Within DFT (r2SCAN), Lu3RuO7 [Amm2] (at 300 K) is found to have a median MFP of heat-carrying phonons of 31 nm, a median phonon group velocity (heat-carrying modes) of 2.7 km/s and a median τ of heat-carrying phonons of 11 ps. monoclinic LaEr3S6 [No. 11] (T = 300 K) was studied in DFT (r2SCAN), where its median MFP of heat-carrying phonons equals 41 nm, its median phonon group velocity (heat-carrying modes) equals 2.2 km/s and its median τ of heat-carrying phonons equals 19 ps. monoclinic LaScGe2O7 [No. 5] (T = 600 K) was studied in DFT (r2SCAN), where its median MFP of heat-carrying phonons equals 7.0 nm, its median phonon group velocity (heat-carrying modes) equals 2.8 km/s and its median τ of heat-carrying phonons equals 2.3 ps. monoclinic Ca2MnTaO6 [No. 11] (T = 600 K) was studied in r²SCAN+U, where its median MFP of heat-carrying phonons equals 9.9 nm, its median phonon group velocity (heat-carrying modes) equals 3.2 km/s and its median τ of heat-carrying phonons equals 2.9 ps. Within DFT (r2SCAN), cubic LiSr2(CN2)I3 [No. 227] (T = 300 K) is found to have a median MFP of heat-carrying phonons of 9.6 nm, a median phonon group velocity (heat-carrying modes) of 1.7 km/s and a median τ of heat-carrying phonons of 5.2 ps. Sr3V(BO3)3 [R-3] (at 600 K) was studied in r²SCAN+U, where its median MFP of heat-carrying phonons equals 8.9 nm, its median phonon group velocity (heat-carrying modes) equals 3.3 km/s and its median τ of heat-carrying phonons equals 2.4 ps. cubic Ba4TiP4 [No. 218] (T = 600 K) was studied in r²SCAN+rVV10, where its median MFP of heat-carrying phonons equals 51 nm, its median phonon group velocity (heat-carrying modes) equals 2.0 km/s and its median τ of heat-carrying phonons equals 20 ps. Within r²SCAN+U, tetragonal MnTa2O6 [No. 136] (T = 300 K) is found to have a median MFP of heat-carrying phonons of 21 nm, a median phonon group velocity (heat-carrying modes) of 2.9 km/s and a median τ of heat-carrying phonons of 6.7 ps.